[r²SCAN+rVV10 with HSE06 band edges] cubic CdS(100)/NdN(100) heterointerface (remark: 4f levels left out): valence-band edge of CdS above that of NdN = -1.33 eV, conduction-band edge of CdS above that of NdN = 0.29 eV
[r²SCAN+rVV10] trigonal Cl6Cs2LiRu [P-3m1]: spacing between the uppermost valence band and the next one of like spin = 0.00 eV